a photodiode's simulation (drift-diffusion, with HSE06's gap and AMSET on r2SCAN's bands) gives high-temperature clinoenstatite (MgO3Si) a QE at 248 nm of 0.00 %.